1. monoclinic PdSnSe₄ (P2/m, no. 10): r2SCAN+rVV10 interband threshold energy Eib 0.39 eV, solar energy absorption of an opaque layer 50 %, visible light transmittance of a 10 nm film 25 %, energy width ΔE of the hyperbolic window 0.00 eV, mean interband ε″ (800–2500 nm) 16
2. monoclinic Sr₂AgSb₂ (C2/m, no. 12): r2SCAN+rVV10 interband threshold energy Eib 0.83 eV, solar energy absorption of an opaque layer 60 %, visible light transmittance of a 10 nm film 26 %, energy width ΔE of the hyperbolic window 0.00 eV, mean interband ε″ (800–2500 nm) 3.4
3. CuAuSe4 (P2/c): DFT (r2SCAN) interband threshold energy Eib 0.49 eV, solar energy absorption of an opaque layer 55 %, visible light transmittance of a 10 nm film 35 %, energy width ΔE of the hyperbolic window 0.00 eV, mean interband ε″ (800–2500 nm) 18